Simulation summary

According to r²SCAN, Hf6CuTeSe (space group P-6) has a ΔE<sub>f</sub> of -0.5 eV/atom.

At the HISS level, tetragonal Al<sub>4</sub>Mo<sub>2</sub>Sc (space group No. 139) shows a DOS within ~0.4 eV of E<sub>F</sub> of 0.322 states/eV per atom, a Voigt–Reuss–Hill shear modulus of 104.5 GPa, a VRH-averaged elastic modulus E of 256.0 GPa, an elastic stiffness coefficient c<sub>11</sub> of 282.6 GPa, an elastic stiffness coefficient c<sub>12</sub> of 109.7 GPa and an elastic stiffness coefficient c<sub>13</sub> of 58.58 GPa.

At the r2SCAN+U level, Ca2LaMoO6 (space group P-1) shows a shear modulus of elasticity of 56.4 GPa, a Young's modulus E of 147 GPa, a ν of 0.30, a theoretical density of 4.54 g/cc, a bulk modulus of 119 GPa and a universal anisotropy index A^U of 0.27.

At the vdW-DF-cx level, tetragonal AlCu<sub>3</sub>Ni (space group No. 107) shows a DOS within ~0.2 eV of E<sub>F</sub> of 0.436 states/eV per atom.

According to r²SCAN, a Fe<sub>Ni</sub> center in hexagonal NiHfP (space group No. 187) (sublattice concentration 1/12) has a DOS within ~0.4 eV of E<sub>F</sub> of 0.446 states/eV per atom.

According to PET-MAD-S 1.6 (machine-learned potential), monoclinic Nb<sub>3</sub>TaAs<sub>2</sub>Sb<sub>2</sub> (space group No. 8) has a bulk modulus B<sub>0</sub> of 141 GPa.

At the r²SCAN level, cubic AlIrV<sub>6</sub> (space group No. 200) shows an average net Bader charge per V atom of 0.45 e, an average net Bader charge per Ir atom of -2.44 e and an average net Bader charge per Al atom of -0.26 e.

At the r²SCAN level, orthorhombic MnMgAc<sub>2</sub>S<sub>5</sub> (space group No. 36) shows an electron effective mass m<sub>n</sub>* (density of states) of 0.56 m_e, a N<sub>c</sub> at 300 K of 1.1e+19 cm⁻³, a ΔE to next CB (same spin) of 0.70 eV, an effective mass of a hole (m*<sub>h</sub>) of 6.1 m_e, a m<sub>dh</sub>* of 4.2 m_e and an effective density of states at the valence band edge at 300 K of 2.1e+20 cm⁻³.

At the r2SCAN+rVV10 level, orthorhombic NbAg<sub>3</sub>Cl<sub>8</sub> (space group No. 21) shows a principal component of the electric field gradient at the niobium site of -6.65 ×10²¹ V/m², an asymmetry parameter η of the Nb EFG tensor of 0.07, a modulus of the niobium nuclear quadrupole coupling e²Qq/h of 51.4 MHz and a highest zero-field quadrupole resonance frequency of the Nb nuclei of 8.57 MHz.

At the r2SCAN + spin-orbit coupling level, holes in AgTaF6 (space group R-3) (remark: The holes are so heavy that they may hop rather than move in bands, which the calculation assumes) shows a S (300 K, doping 1e+18 cm⁻³) of 849 μV/K, a S (300 K, doping 1e+19 cm⁻³) of 651 μV/K, a S (300 K, doping 1e+20 cm⁻³) of 452 μV/K and a S (300 K, doping 1e+21 cm⁻³) of 254 μV/K.

At the r²SCAN level, tetragonal SnMg<sub>4</sub>Ba<sub>2</sub>Ge<sub>3</sub> (space group No. 115) shows a C<sub>abs</sub>/V of a small sphere in water (400–700 nm) of 10 μm²/μm³ and a C<sub>abs</sub>/V of a small sphere in water (700–1350 nm) of 9.5 μm²/μm³.

According to r2SCAN+rVV10, IrV2S6 (space group P-1) has a ∂E<sub>g</sub>/∂p of -42.3 meV/GPa, a calculated dE_g/d ln V of 1.47 eV, a calculated a<sub>V</sub> (lowest direct gap) of 1.11 eV, a volume scaling exponent of the magnetic moment of 0.33 and a bulk modulus of 34.8 GPa.